Within r2SCAN+rVV10 and r2SCAN, triclinic AgIn<sub>3</sub>Se<sub>5</sub> in P1 is found to have an electron Frohlich coupling of 0.354, an electron polaron binding of 7.9 meV, an electron polaron mass of 0.12 m_e, a hole Frohlich coupling of 0.794, a hole polaron binding of 18 meV and a mean longitudinal polar phonon of 22 meV.

trigonal CeLi<sub>2</sub>P<sub>2</sub> in P-3m1 was studied in r2SCAN meta-GGA, where its electron Frohlich coupling equals 3.14 and its mean longitudinal polar phonon equals 39 meV.

tetragonal AsFMgSr in P4/nmm was studied in r2SCAN meta-GGA, where its electron Frohlich coupling equals 1.65, its electron polaron binding equals 48 meV, its electron polaron mass equals 0.53 m_e and its mean longitudinal polar phonon equals 28 meV.

Within r2SCAN meta-GGA, rhombohedral Ag<sub>2</sub>C<sub>2</sub>O<sub>6</sub>Zn in R-3 is found to have an electron Frohlich coupling of 2.94, an electron polaron binding of 131 meV, an electron polaron mass of 1.2 m_e, a hole Frohlich coupling of 7.26 and a mean longitudinal polar phonon of 44 meV.

Within r2SCAN meta-GGA, tetragonal Ga<sub>2</sub>GeN<sub>4</sub>Zn in I-42m is found to have an electron Frohlich coupling of 0.429, an electron polaron binding of 38 meV, an electron polaron mass of 0.20 m_e, a hole Frohlich coupling of 1.10, a hole polaron binding of 98 meV and a mean longitudinal polar phonon of 88 meV.

Within r2SCAN meta-GGA, monoclinic InLiO<sub>8</sub>W<sub>2</sub> in C2/c is found to have an electron Frohlich coupling of 3.97, an electron polaron binding of 304 meV, a hole Frohlich coupling of 3.85, a hole polaron binding of 288 meV and a mean longitudinal polar phonon of 71 meV.

orthorhombic Ba<sub>2</sub>HfSSe<sub>3</sub> in Immm was studied in r2SCAN+rVV10 and r2SCAN, where its electron Frohlich coupling equals 1.57, its electron polaron binding equals 40 meV, its electron polaron mass equals 0.43 m_e, its hole Frohlich coupling equals 2.68, its hole polaron binding equals 69 meV and its hole polaron mass equals 1.8 m_e.

Within r2SCAN meta-GGA, tetragonal AgAlGeO<sub>4</sub> in I-4 is found to have an electron Frohlich coupling of 1.98, an electron polaron binding of 105 meV, an electron polaron mass of 0.59 m_e, a hole Frohlich coupling of 6.99 and a mean longitudinal polar phonon of 52 meV.

orthorhombic ordered Cd<sub>0.5</sub>Zn<sub>0.5</sub>O in Pmn2<sub>1</sub> was studied in r2SCAN meta-GGA, where its electron Frohlich coupling equals 0.341, its electron polaron binding equals 20 meV, its hole Frohlich coupling equals 1.42, its hole polaron binding equals 86 meV and its hole polaron mass equals 2.1 m_e.

rhombohedral CaO<sub>4</sub>U was studied in r2SCAN meta-GGA, where its electron Frohlich coupling equals 3.88, its electron polaron binding equals 296 meV, its hole Frohlich coupling equals 2.51, its hole polaron binding equals 185 meV and its hole polaron mass equals 3.5 m_e.

La3CuGeSe7 in P63 was studied in r2SCAN+rVV10 and r2SCAN, where its electron Frohlich coupling equals 1.19, its electron polaron binding equals 27 meV, its electron polaron mass equals 0.76 m_e, its hole Frohlich coupling equals 1.56, its hole polaron binding equals 35 meV and its hole polaron mass equals 1.3 m_e.

LiMg4Os2H13 in P63/mmc was studied in r2SCAN meta-GGA, where its electron Frohlich coupling equals 3.05, its electron polaron binding equals 154 meV, its electron polaron mass equals 2.0 m_e and its mean longitudinal polar phonon equals 48 meV.

Within r2SCAN meta-GGA, orthorhombic Al<sub>4</sub>O<sub>7</sub>Sn in Pmn2<sub>1</sub> is found to have an electron Frohlich coupling of 2.34, an electron polaron binding of 154 meV, an electron polaron mass of 1.0 m_e, a hole Frohlich coupling of 5.26, a hole polaron binding of 365 meV and a mean longitudinal polar phonon of 64 meV.

Mg2Ga2Se2S3 in P-3m1 was studied in r2SCAN+rVV10 and r2SCAN, where its electron Frohlich coupling equals 0.648, its electron polaron binding equals 25 meV, its electron polaron mass equals 0.21 m_e, its hole Frohlich coupling equals 2.36 and its hole polaron binding equals 96 meV.

Within r2SCAN meta-GGA, monoclinic MgO<sub>7</sub>P<sub>2</sub>Sr in P2<sub>1</sub>/c is found to have an electron Frohlich coupling of 2.85, an electron polaron binding of 169 meV, an electron polaron mass of 0.88 m_e and a mean longitudinal polar phonon of 57 meV.

Within r2SCAN meta-GGA, rhombohedral Al<sub>2</sub>S<sub>5</sub>SeZn<sub>3</sub> in R3 is found to have an electron Frohlich coupling of 0.679, an electron polaron binding of 28 meV, an electron polaron mass of 0.26 m_e, a hole Frohlich coupling of 1.86, a hole polaron binding of 76 meV and a hole polaron mass of 2.3 m_e.

rhombohedral Bi<sub>3</sub>SbTe<sub>6</sub> in R-3m was studied in r2SCAN+rVV10 and r2SCAN, where its electron Frohlich coupling equals 0.280, its electron polaron binding equals 4.1 meV, its electron polaron mass equals 0.13 m_e, its hole Frohlich coupling equals 0.304, its hole polaron binding equals 4.4 meV and its hole polaron mass equals 0.16 m_e.

triclinic Mg<sub>2</sub>NaO<sub>10</sub>V<sub>3</sub> in P-1 was studied in r2SCAN meta-GGA, where its electron Frohlich coupling equals 14.8, its hole Frohlich coupling equals 8.36 and its mean longitudinal polar phonon equals 68 meV.

Within r2SCAN meta-GGA, corundum-type O<sub>3</sub>Rh<sub>2</sub> is found to have an electron Frohlich coupling of 0.211, an electron polaron binding of 14 meV, an electron polaron mass of 2.6 m_e, a hole Frohlich coupling of 0.225, a hole polaron binding of 15 meV and a hole polaron mass of 3.0 m_e.

orthorhombic CuKNd<sub>2</sub>S<sub>4</sub> in Cmcm was studied in r2SCAN meta-GGA, where its electron Frohlich coupling equals 1.93, its electron polaron binding equals 60 meV, its electron polaron mass equals 1.0 m_e, its hole Frohlich coupling equals 2.32, its hole polaron binding equals 73 meV and its hole polaron mass equals 1.7 m_e.

delta′-O<sub>3</sub>SiSr was studied in r2SCAN meta-GGA, where its electron Frohlich coupling equals 2.72, its electron polaron binding equals 149 meV, its electron polaron mass equals 0.76 m_e and its mean longitudinal polar phonon equals 53 meV.

Y2AgF7 in R-3m was studied in r2SCAN meta-GGA, where its electron Frohlich coupling equals 4.71, its electron polaron binding equals 249 meV, its electron polaron mass equals 3.2 m_e, its hole Frohlich coupling equals 17.4 and its mean longitudinal polar phonon equals 49 meV.

trigonal GaInO<sub>6</sub>Te in P-31c was studied in r2SCAN meta-GGA, where its electron Frohlich coupling equals 1.21, its electron polaron binding equals 81 meV, its electron polaron mass equals 0.31 m_e and its mean longitudinal polar phonon equals 66 meV.

hexagonal OSrTeZn in P6<sub>3</sub>mc was studied in r2SCAN meta-GGA, where its electron Frohlich coupling equals 0.924, its electron polaron binding equals 31 meV, its electron polaron mass equals 0.26 m_e, its hole Frohlich coupling equals 1.63, its hole polaron binding equals 54 meV and its hole polaron mass equals 1.1 m_e.